{"compound": "Cs2AuBi", "space_group": "Cmcm, #63", "system": "+3% (100) biaxial strain, out-of-plane dimension fixed", "method": "HSE06 hybrid DFT", "remark": "doubtful", "hole mass (harmonic mean over directions) [m_e]": 1.330}
{"compound": "V5Mn4Pd", "space_group": "P4/mmm, #123", "method": "r2SCAN meta-GGA", "field gradient Vzz (Pd) [×10²¹ V/m²]": 0.96, "field gradient's asymmetry (Pd)": 0.00, "quadrupole coupling size (Pd) [MHz]": 15.4, "highest NQR line (Pd) [MHz]": 4.61}
{"compound": "Cu3Au-type TiIr3", "system": "at 20 GPa", "method": "HSE06 hybrid DFT", "lowest optical phonon at the zone centre (negative if imaginary) [cm⁻¹]": 150.8}
{"compound": "MnFe2Co3", "space_group": "P4/mmm, #123", "method": "r2SCAN meta-GGA", "interband ε2 (0.5 eV)": 34, "interband ε2 (0.75 eV)": 24, "interband ε2 (1 eV)": 25, "interband ε2 (1.25 eV)": 25, "interband ε2 (1.5 eV)": 32, "interband ε2 (2 eV)": 23}
{"compound": "geikielite (MgTiO3)", "space_group": "R-3", "system": "(0001) surface", "method": "r2SCAN+rVV10", "surface energy [J/m2]": 1.42}
{"compound": "Cu2HgSnSe2S2", "space_group": "Fmm2, #42", "method": "r2SCAN meta-GGA", "elastic constant (C11) [GPa]": 99.2, "elastic constant (C12) [GPa]": 34.5, "elastic constant (C13) [GPa]": 56.1, "elastic constant (C22) [GPa]": 110, "elastic constant (C23) [GPa]": 54.5, "elastic constant (C33) [GPa]": 83.8}
{"compound": "CeIrGe", "space_group": "Pnma, #62", "method": "r2SCAN meta-GGA", "field gradient's asymmetry (Ge)": 0.05}
{"compound": "orthorhombic V3B4(001)/cubic SrTiO3(100) stack", "method": "r2SCAN+rVV10 with HSE06 band edges", "remark": "this method failed a lab check: a barrier's change between two metals on one substrate", "electron barrier [eV]": 0.25, "hole barrier [eV]": 3.09}
{"compound": "LaPd2Al", "space_group": "P63/mmc, #194", "method": "r2SCAN meta-GGA", "unscreened plasma energy of free electrons [eV]": 4.81, "least unscreened plasma energy over polarisations [eV]": 3.71, "lowest plasmon [eV]": 12.02, "plasmonic quality −ε1/ε2 at 633 nm": 0.29, "sunlight absorbed by an opaque piece [%]": 39, "daylight through a 10 nm film [%]": 44}
{"compound": "CdZn4Se5", "space_group": "R3m, #160", "system": "Li-on-Cd substitution", "method": "r2SCAN with HSE06 band edges", "remark": "further charges may be stable", "unpaired electrons (charge 0)": 1, "unpaired electrons (charge -1)": 0.00}
{"compound": "Ac4CuO7", "space_group": "C2/m", "method": "r2SCAN+U", "electrons per atom (filled shells, Cu 3d)": 9.3, "band centre from the valence band top (filled shells, Cu 3d) [eV]": -3.74, "electrons per atom (filled shells, Ac 6d)": 1.1, "band centre from the valence band top (filled shells, Ac 6d) [eV]": -2.21, "electrons per atom (filled shells, Ac 5f)": 0.4, "band centre from the valence band top (filled shells, Ac 5f) [eV]": -1.64}
{"compound": "Lu3Ga5", "space_group": "Pnma, #62", "method": "r2SCAN meta-GGA", "electrons per atom (filled shells, Ga 4p)": 2.1, "band centre from the Fermi level (filled shells, Ga 4p) [eV]": -2.99}
{"compound": "Hf6C5", "space_group": "C2/m, #12", "method": "r2SCAN meta-GGA", "elastic constant (C44) [GPa]": 167, "elastic constant (C55) [GPa]": 170, "elastic constant (C66) [GPa]": 163, "elastic constant (C15) [GPa]": -7.8, "elastic constant (C25) [GPa]": 11.4, "elastic constant (C35) [GPa]": 1.6}
{"compound": "MnV5O12", "space_group": "C2, #5", "method": "HSE06 hybrid DFT", "electronic permittivity": 6.73, "refractive index": 2.59, "birefringence": 0.465, "reflectance below the gap": 0.197, "electronic polarisability [Å³ per formula unit]": 38.6}
{"compound": "InGaAl2S6", "space_group": "C2/c, #15", "method": "r2SCAN meta-GGA", "hole mass (at 26° from [101]) [m_e]": 1.1, "hole mass (along b) [m_e]": 2.3, "hole mass (at 13° from [10−1]) [m_e]": 7.0}
{"compound": "InSnGaF6", "space_group": "P3, #143", "method": "rev-vdW-DF2", "volume [Å³/atom]": 16.2}